rhombohedral NaNbSe3 (No. 148) by DFT-PBEsol -> unit-cell volume (hexagonal axes) 753.4 Å³, number of atoms in the cell 30, volume per atom 25.11 Å³